formula, space group, theory, result
Al2CaRh2, No. 127, r²SCAN, unit cell volume (10 atoms) 161.1 Å³
Ac3BO9Ru, No. 173, r²SCAN, unit cell volume 412.4 Å³; number of atoms in the cell 28